Calculated properties

Calculations on tetragonal BiAu$_{3}$Ca$_{4}$ (I4/mmm) with r²SCAN+rVV10 yield a unit cell volume (Z = 2) of 396.3 Å³.
With PET-MAD-S 1.6 (machine-learned potential), we obtain for monoclinic Ga$_{2}$SrBaF$_{10}$ (C2) a cell volume V of 446.4 Å³, a number of formula units Z of 2 and a volume per atom of 15.94 Å³.
With DFT-PBEsol, we obtain for monoclinic Bi$_{2}$TlAg$_{3}$O$_{6}$ (C2/m) a volume of the unit cell (Z = 2) of 418.7 Å³ and a volume per atom of 17.44 Å³.
With DFT-PBE, we obtain for cubic ScNaRbCsF$_{6}$ (F-43m) a cell volume (40 atoms) of 699.2 Å³.
With DFT (LDA), we obtain for cubic SnTiBa$_{2}$O$_{6}$ (Fm-3m) a volume of the conventional unit cell of 521.5 Å³, a number of formula units Z of 4 and a volume per atom of 13.04 Å³.
With DFT (r2SCAN), we obtain for cubic GaPt$_{2}$Li (Fm-3m) a conventional cell volume (16 atoms) of 216.0 Å³.
With PBE+D3(BJ), we obtain for monoclinic PtSTe (Cm) a unit cell volume (24 atoms) of 509.9 Å³.
With Vashishta (force field), we obtain for zinc-blende InP (F-43m) a volume of the unit cell of 202.1 Å³ and a number of atoms in the cell of 8.